compound & symmetry & case & theory & result \\
\hline
MoCsP$_{2}$O$_{7}$ & P2$_{1}$/c, No. 14 & - & r2SCAN+U and HSE06 & highest polar longitudinal frequency 1265 cm-1 \\
Ga$_{2}$La$_{3}$Ge$_{4}$ & C2/m, No. 12 & - & r²SCAN & field gradient Vzz (Ga) -3.53 ×10²¹ V/m²; field gradient's asymmetry (Ga) 0.13; quadrupole coupling size (Ga) 14.6 MHz; highest NQR line (Ga) 7.31 MHz \\
ordered Rb$_{0.375}$K$_{0.625}$H & R$\bar{3}$m, No. 166 & at 300 K & r²SCAN & cubic forces at classical thermal displacements percent of harmonic 27; four phonon percent of heat carrying phonons scattering 14 \\
Be$_{4}$MgSSe$_{4}$ & R3m, No. 160 & - & PBEsol & hole mass (harmonic mean over directions) 0.579 m_e \\
Cu3O4 & P21/c & double counting: following, bands: r2scan, kelvin: 600 & r2SCAN+DMFT at 600 K & magnetic ions' share of the states at the poorer edge of the gap by DMFT, taken as 0 if there is no gap or a wide band sets it 0.00 % \\
NbCs$_{2}$F$_{6}$ & P$\bar{3}$m1, No. 164 & - & r²SCAN & mean spins with what they induce (Nb) 1 μB \\
Ga$_{2}$MgGe$_{2}$ & P$\bar{3}$m1, No. 164 & - & r²SCAN & field gradient Vzz (Mg) 0.17 ×10²¹ V/m²; field gradient's asymmetry (Mg) 0.00; quadrupole coupling size (Mg) 0.828 MHz; highest NQR line (Mg) 0.248 MHz; field gradient Vzz (Ga) 3.67 ×10²¹ V/m²; field gradient's asymmetry (Ga) 0.00 \\
LiRuNiGa & F-43m & - & TM & density of states within about 0.2 eV of the Fermi level 0.766 states/eV per atom; mean Fermi velocity 4.072 10⁵ m/s \\